We ran MACE-MPA-0 (machine-learned potential) on LuGeSi (Cmcm, No. 63) and found that its lowest zone-center optical phonon frequency (negative if imaginary) is 76.26 1/cm.
We ran DFT-PBEsol on KCaBN2 (I-4m2) and found that its lowest zone-center optical phonon frequency (negative if imaginary) is 97.15 1/cm, its one-third of the trace of the high-frequency dielectric tensor is 3.063 and its direction-averaged n(0) is 1.750.
We ran r²SCAN+D3(BJ) on K2ZnGeO4 (I-4, No. 82) and found that its lowest zone-center optical phonon frequency (negative if imaginary) is 111.2 1/cm, its one-third of the trace of the high-frequency dielectric tensor is 2.962, its direction-averaged n(0) is 1.721 and its refractive index difference ne − no is -0.032.
We ran PET-MAD-S 1.6 (machine-learned potential) on Li2PbS3 (Imm2) and found that its lowest zone-center optical phonon frequency (negative if imaginary) is 82.96 1/cm, its average lattice thermal conductivity at 300 K is 8.495 W/mK and its direction-averaged lattice contribution to the thermal conductivity at 300 K with every element isotopically pure is 8.613 W/mK.
When La2RhAu (R3m, No. 160) is calculated with PET-MAD-S 1.6 (machine-learned potential), the lowest zone-center optical phonon frequency (negative if imaginary) is 62.33 1/cm.
When MgZrIrIn (F-43m) is calculated with PET-MAD-S 1.6 (machine-learned potential), the lowest zone-center optical phonon frequency (negative if imaginary) is 122.5 1/cm.
We ran DFT (LDA) on L12 Ni3Ge (-1.5% biaxial strain in the (111) plane) and found that its lowest zone-center optical phonon frequency (negative if imaginary) is 179.2 1/cm.
When MoPt2-type WPt2 (-2.25% uniaxial strain along [100], other dimensions held) is calculated with DFT-PBEsol, the lowest zone-center optical phonon frequency (negative if imaginary) is 116.1 1/cm.
When In3BNSb3 (R3m) is calculated with PET-OMat-S (machine-learned potential), the lowest zone-center optical phonon frequency (negative if imaginary) is 25.30 1/cm.
When Sc2GeS (I-42d) is calculated with DFT-r2SCAN, the lowest zone-center optical phonon frequency (negative if imaginary) is 53.26 1/cm.
When As2Te2Se (Immm) is calculated with DFT-r2SCAN, the lowest zone-center optical phonon frequency (negative if imaginary) is -112.3 1/cm.
We ran DFT-PBEsol on NaCa2BiO5 (Immm, No. 71) and found that its lowest zone-center optical phonon frequency (negative if imaginary) is -106.7 1/cm, its one-third of the trace of the high-frequency dielectric tensor is 3.990 and its direction-averaged n(0) is 1.997.
We ran optB88-vdW on chalcopyrite CGSe and found that its lowest zone-center optical phonon frequency (negative if imaginary) is 45.06 1/cm.
When Fe3Ge (Pm-3m, No. 221) (-3% uniaxial strain along [111], other dimensions held) is calculated with BEEF-vdW, the lowest zone-center optical phonon frequency (negative if imaginary) is 175.8 1/cm.
We ran DFT-HSE06 on MgSi5 (P-6m2) and found that its lowest zone-center optical phonon frequency (negative if imaginary) is -58.56 1/cm.
We ran DFT-PBEsol on SnSi3CGe3 (Amm2, No. 38) and found that its lowest zone-center optical phonon frequency (negative if imaginary) is 56.20 1/cm.
We ran EAM (force field) on TaPd2Ni (P4/mmm) (-1.2% biaxial strain in the (001) plane) (remark: doubtful: it relaxed to a cell whose proportions differ from the given one's by over 8%) and found that its lowest zone-center optical phonon frequency (negative if imaginary) is 94.60 1/cm.
When CaRh2O6 (P-31m) is calculated with SevenNet-0 (machine-learned potential), the lowest zone-center optical phonon frequency (negative if imaginary) is 101.4 1/cm.
When CsMgI3 (P63/mmc) is calculated with vdW-DF3-opt1, the lowest zone-center optical phonon frequency (negative if imaginary) is 20.06 1/cm.
We ran DFT-PBEsol on Cs3Au2I (Immm) (-1% uniaxial strain along [001]) and found that its lowest zone-center optical phonon frequency (negative if imaginary) is 24.90 1/cm.
We ran PET-OMat-S (machine-learned potential) on SrNbP2O8 (C2/m, No. 12) and found that its lowest zone-center optical phonon frequency (negative if imaginary) is 13.89 1/cm.
We ran DFT-PBEsol on tungsten(VI) sulfide (Im-3, No. 204) and found that its lowest zone-center optical phonon frequency (negative if imaginary) is 100.0 1/cm.
We ran SevenNet-0 (machine-learned potential) on Mo3Ru2Ni (P-6m2, No. 187) and found that its lowest zone-center optical phonon frequency (negative if imaginary) is 41.39 1/cm.
We ran rVV10 on SnGe3S4 (Pm, No. 6) (-2.4% biaxial strain in the (001) plane) and found that its lowest zone-center optical phonon frequency (negative if imaginary) is 38.35 1/cm.
When MgZn4S3Te2 (Imm2, No. 44) (-2% uniaxial strain along [100]) is calculated with DFT-PBEsol, the lowest zone-center optical phonon frequency (negative if imaginary) is 37.64 1/cm.
We ran DFT-PBEsol on CuNbO3 (C2/m, No. 12) (+2% biaxial strain in the (001) plane) and found that its lowest zone-center optical phonon frequency (negative if imaginary) is 35.38 1/cm.
When Y2Zr2Ag (I4/mmm) is calculated with DFT-r2SCAN, the lowest zone-center optical phonon frequency (negative if imaginary) is 76.68 1/cm.
We ran DFT-PBEsol on Zr3AlC (Pm-3m, No. 221) and found that its lowest zone-center optical phonon frequency (negative if imaginary) is 178.0 1/cm.
We ran DFT-HSE06 on TiWCN (I41md, No. 109) and found that its lowest zone-center optical phonon frequency (negative if imaginary) is 63.08 1/cm.
We ran DFT-PBEsol on MoCdInF6 (P312, No. 149) and found that its lowest zone-center optical phonon frequency (negative if imaginary) is 53.92 1/cm.
We ran DFT-PBEsol on CaBiAsO6 (P312, No. 149) (-1% biaxial strain in the (11-20) plane) and found that its lowest zone-center optical phonon frequency (negative if imaginary) is 100.4 1/cm, its one-third of the trace of the high-frequency dielectric tensor is 4.382 and its direction-averaged n(0) is 2.093.
When AlSiTe (R-3m, No. 166) (+1.5% shear strain between [1-100] and [0001]) is calculated with r²SCAN+rVV10, the lowest zone-center optical phonon frequency (negative if imaginary) is 45.12 1/cm, the average lattice thermal conductivity at 300 K is 21.16 W/mK, the in-plane (⊥ c) lattice thermal conductivity at 300 K is 30.61 W/mK, the lattice contribution to the c-axis thermal conductivity at 300 K is 2.243 W/mK and the direction-averaged lattice contribution to the thermal conductivity at 300 K with every element isotopically pure is 23.63 W/mK.